Calculated properties

## ZrBe2GeN4 [I-42m], (1 1 4) surface
r²SCAN results
remark: may be polar
surface energy per unit area: 1.97 J/m2